Simulation summary

Pt2Ni [I4/mmm], (001) surface, 11.0 Å film | PBEsol+DMFT | electronic heat capacity coefficient γ 19.413 mJ/(mol K²)
HfTaCoSi2 [I-4m2] | PBEsol+DMFT | electronic heat capacity coefficient γ 20.655 mJ/(mol K²)
LaSc2Ru [P4/mmm] | r2SCAN | energy above hull 41 meV/atom | cohesive energy 4.91 eV/atom | states at Fermi level 0.81 per eV per atom | unenhanced Sommerfeld coefficient 7.60 mJ/(mol K²) | density 5.79 g/cm³
NaLa2AuO6 [P21/c], element: Au | r²SCAN, harmonic | ratio of the lowest phonon gap's upper edge to its lower (1 if there is no gap) by r2SCAN 1.04 | zero-point energy by r2SCAN 57.4 meV per atom | vibrational entropy at 298 K by r2SCAN 227 J/(mol K) | mean frequency of Au's vibrations by r2SCAN 201 cm⁻¹ | mean force constant of Au by r2SCAN 765 N/m | root-mean-square displacement of Au along one axis at 0 K by r2SCAN 0.0258 Å
Ti4O5 [I4/m] | PBEsol+DMFT | electronic heat capacity coefficient γ 12.510 mJ/(mol K²)
La11V4O26 [P-1] | r2SCAN | energy above hull 0.0 meV/atom | cohesive energy 6.77 eV/atom | states at Fermi level 0.22 per eV per atom | unenhanced Sommerfeld coefficient 21.7 mJ/(mol K²) | density 5.43 g/cm³
YCu4P3 [P4/mmm] | r2SCAN | energy above hull 64 meV/atom | cohesive energy 4.24 eV/atom | states at Fermi level 0.14 per eV per atom | unenhanced Sommerfeld coefficient 2.72 mJ/(mol K²) | density 6.22 g/cm³
Hf5MoFe4 [P4/mmm] | r2SCAN | energy above hull 101 meV/atom | cohesive energy 5.69 eV/atom | states at Fermi level 0.61 per eV per atom | unenhanced Sommerfeld coefficient 14.5 mJ/(mol K²) | density 12.52 g/cm³ | formation energy with spin-orbit coupling -0.090 eV/atom
MoMnIr2 [P4/mmm] | PBEsol+DMFT | electronic heat capacity coefficient γ 19.104 mJ/(mol K²)
Pd6BAs2 [P21/c] | r2SCAN | energy above hull 87 meV/atom | cohesive energy 4.32 eV/atom | states at Fermi level 0.38 per eV per atom | unenhanced Sommerfeld coefficient 8.10 mJ/(mol K²) | density 9.86 g/cm³
BaPd3In5 [Cmcm] | r2SCAN | energy above hull 53 meV/atom | cohesive energy 3.49 eV/atom | states at Fermi level 0.42 per eV per atom | unenhanced Sommerfeld coefficient 8.91 mJ/(mol K²) | density 7.91 g/cm³
Cs5Mn2S6 [C2/c] | r²SCAN+rVV10 | energy above hull 68 meV/atom | cohesive energy 3.45 eV/atom | states at Fermi level 0.64 per eV per atom | unenhanced Sommerfeld coefficient 19.5 mJ/(mol K²) | density 3.70 g/cm³
Zr2MoGe6 [C222] | PBEsol+DMFT | electronic heat capacity coefficient γ 5.454 mJ/(mol K²)
pyrochlore Y2Mo2O7, biaxially strained by -1% in the (001) plane | PBEsol+DMFT | electronic heat capacity coefficient γ 126.9 mJ/(mol K²)
BaAu3Al [Immm] | r2SCAN | energy above hull 61 meV/atom | cohesive energy 3.83 eV/atom | states at Fermi level 0.37 per eV per atom | unenhanced Sommerfeld coefficient 4.40 mJ/(mol K²) | density 10.2 g/cm³ | formation energy with spin-orbit coupling -0.647 eV/atom
Y3Mg3Ir2Au [P-62m] | r2SCAN | energy above hull 8 meV/atom | cohesive energy 4.62 eV/atom | states at Fermi level 0.61 per eV per atom | unenhanced Sommerfeld coefficient 12.87 mJ/(mol K²) | density 8.06 g/cm³ | formation energy with spin-orbit coupling -0.713 eV/atom
NbRuCo4 [F-43m], +0.75% biaxial strain in the (111) plane | PBEsol+DMFT | electronic heat capacity coefficient γ 75.72 mJ/(mol K²)
Rh2Zn [I4/mmm], (001) facet, d_slab = 5.5 Å | PBEsol+DMFT | electronic heat capacity coefficient γ 36.03 mJ/(mol K²)
Ta3NbFe12 [Im-3m] | PBEsol+DMFT | electronic heat capacity coefficient γ 143.20 mJ/(mol K²)
BaHgSe2 [Pmc21], element: Hg | r²SCAN+rVV10, harmonic, at constant volume | harmonic heat capacity at 298 K by r2SCAN 97.2 J/(mol K)
Mn2NiSn3 [Cmmm] | r2SCAN | energy above hull 50 meV/atom | cohesive energy 3.55 eV/atom | states at Fermi level 0.55 per eV per atom | unenhanced Sommerfeld coefficient 7.86 mJ/(mol K²) | density 7.61 g/cm³ | formation energy with spin-orbit coupling -0.065 eV/atom
Ba3Al4O9 [P-1] | r2SCAN | isochoric heat capacity (50 K) 62 J/(mol K) | isochoric heat capacity (100 K) 133 J/(mol K) | isochoric heat capacity (200 K) 230 J/(mol K) | isochoric heat capacity (298 K) 291 J/(mol K) | isochoric heat capacity (600 K) 363 J/(mol K) | isochoric heat capacity (1000 K) 386 J/(mol K)
Y2Co2IrRh [C2/m] | PBEsol+DMFT (remark: not the ground state) | electronic heat capacity coefficient γ 19.332 mJ/(mol K²)
VSn2S6 [R-3] | PBEsol+DMFT | electronic heat capacity coefficient γ 14.274 mJ/(mol K²)
NaNi3O6 [C2/m] | harmonic phonons (r²SCAN, with PBEsol+U's Born charges) | vibrational entropy at 298 K by r2SCAN 150 J/(mol K) | harmonic heat capacity at 298 K by r2SCAN 175 J/(mol K) | highest phonon at Γ without the LO shift by r2SCAN 665 cm⁻¹ | most imaginary phonon (negative, or 0 if there is none) by r2SCAN 0 cm⁻¹ | lowest optical phonon at Γ (negative if imaginary) by r2SCAN 121 cm⁻¹ | mean phonon frequency by r2SCAN 421 cm⁻¹
La3NiAl2O9 [P321] | r²SCAN+U | energy above hull 11 meV/atom | states at Fermi level 0.018 per eV per atom | unenhanced Sommerfeld coefficient 0.6 mJ/(mol K²) | density 6.74 g/cm³
Zr2NiAs [P21/m] | r2SCAN | energy above hull 0.0 meV/atom | cohesive energy 5.66 eV/atom | states at Fermi level 0.62 per eV per atom | unenhanced Sommerfeld coefficient 5.84 mJ/(mol K²) | density 7.44 g/cm³
MgZn7Se8 [F-43m] | r2SCAN | vibrational entropy (50 K) 74 J/(mol K) | vibrational entropy (100 K) 208 J/(mol K) | vibrational entropy (200 K) 424 J/(mol K) | vibrational entropy (298 K) 571 J/(mol K) | vibrational entropy (600 K) 842 J/(mol K) | vibrational entropy (1000 K) 1043 J/(mol K)
CrCoRuGe [F-43m] | r2SCAN | energy above hull 80 meV/atom | cohesive energy 4.72 eV/atom | states at Fermi level 0.55 per eV per atom | unenhanced Sommerfeld coefficient 5.16 mJ/(mol K²) | density 9.43 g/cm³
MgGa2SnN4 [I-42m] | r2SCAN | lowest optical phonon at the zone centre (negative if imaginary) 175.0 cm⁻¹ | mean linear thermal expansion coefficient at 300 K 3.807 10⁻⁶/K | mean Grüneisen parameter at 300 K 0.792 | heat capacity at constant pressure at 300 K 143.52 J/(mol K) | entropy at 298.15 K 133.28 J/(mol K)
Ag3AuIn [Pnma] | r2SCAN | energy above hull 44 meV/atom | cohesive energy 2.96 eV/atom | states at Fermi level 0.32 per eV per atom | unenhanced Sommerfeld coefficient 3.75 mJ/(mol K²) | density 11.54 g/cm³ | formation energy with spin-orbit coupling -0.075 eV/atom
Mg5ZnO6 [C2/m] | r2SCAN | vibrational entropy (50 K) 2 J/(mol K) | vibrational entropy (100 K) 23 J/(mol K) | vibrational entropy (200 K) 101 J/(mol K) | vibrational entropy (298 K) 180 J/(mol K) | vibrational entropy (600 K) 359 J/(mol K) | vibrational entropy (1000 K) 505 J/(mol K)